DFT results

ZrSiO4 (100) [I4_1/amd] covered by Ca2SnO4 (010) [Pbam] was studied in r²SCAN+rVV10, where its ideal work of separation (W_sep) equals 2.49 J/m², its minimum interfacial distance equals 2.10 angstrom and its potential step due to the interface dipole equals -2.53 eV. CdS (0001)A [P6_3mc] covered by Pa (110) [I4/mmm] was studied in r²SCAN+rVV10 (remark: this method failed a lab check: work of separation), where its ideal work of separation (W_sep) equals 1.52 J/m².